DFT results

TiNbSi4 (F222); DFT (PBEsol); unit cell volume (Z = 4): 338.1 Å³; volume per atom: 14.09 Å³
ZrCuSiAs-type LaZnAsO (P4/nmm); DFT (r2SCAN); unit cell volume (Z = 2): 152.4 Å³
ScRh4Zn3 (Im-3m); DFT (r2SCAN); unit cell volume (Z = 2): 223.4 Å³
Ag3Au3O4 (R-3m); SCAN+rVV10; unit cell volume (hexagonal axes): 478.4 Å³; number of formula units Z: 3
fluorite TiO2; DFT (PBE); unit cell volume (12 atoms): 112.9 Å³
AgAlSnS4 (I-4); DFT (r2SCAN); unit cell volume (Z = 2): 338.5 Å³; volume per atom: 24.18 Å³
Na2ZnGeCl6 (R3); vdW-DF3-opt1; unit cell volume (hexagonal axes, Z = 3): 748.0 Å³
CoPt2NiGe4 (Pm); MACE-MPA-0 (machine-learned potential); unit cell volume (8 atoms): 121.5 Å³
ordered HgTe0.75S0.25 (P-43m); DFT (LDA); unit cell volume: 247.4 Å³; number of atoms in the cell: 8
In2GaAlO6 (Cm); MACE-MPA-0 (machine-learned potential); unit cell volume: 245.8 Å³; number of formula units Z: 2
Sr2ZnCd3Pb2Si2 (C2); HISS; unit cell volume: 508.1 Å³; number of formula units Z: 2
TiMnIrRu (P4_2/mmc); DFT (r2SCAN); unit cell volume (Z = 2): 113.1 Å³
Cd2ZnTe3 (Cm); PET-MAD-S 1.6 (machine-learned potential); unit cell volume (24 atoms): 788.5 Å³
Li4As2O7 (C2); DFT (PBE); unit cell volume: 348.1 Å³; number of formula units Z: 2; volume per atom: 13.39 Å³
Ba2Pt4Cu5Au (Cmmm); r2SCAN+SOC; unit cell volume: 439.8 Å³; number of atoms in the cell: 24
YCuS2 (P2/m); r2SCAN+D3(BJ); unit cell volume (Z = 2): 160.2 Å³
SnICl (P4/nmm); r2SCAN+rVV10; unit cell volume: 175.2 Å³; number of formula units Z: 2
CrPd2Ni3P3 (Amm2); hybrid DFT (HSE06); unit cell volume: 218.4 Å³; number of formula units Z: 2
InTe (P6_3/mmc); PBE+D3(BJ); unit cell volume: 283.4 Å³; number of atoms in the cell: 8
ZnSiSbAs (I2_12_12_1); hybrid DFT (HSE06); unit cell volume: 392.1 Å³; number of formula units Z: 4; volume per atom: 24.51 Å³
UTaN2 (Pnma); DFT (r2SCAN); unit cell volume: 202.7 Å³; number of atoms in the cell: 16
VW2MoSi8 (Cmmm); HISS; unit cell volume: 309.9 Å³; number of atoms in the cell: 24
TaCoGe (F-43m); DFT (r2SCAN); unit cell volume (Z = 4): 181.7 Å³
Sr2HfZrAs4 (P2/m); DFT (r2SCAN); unit cell volume (8 atoms): 198.4 Å³